Computed values

## orthorhombic CaVO3 [Pnma], at 8 GPa
r2SCAN results
distance from Ca to its farthest first-shell neighbor: 2.584 Å
volume change: -3.618 %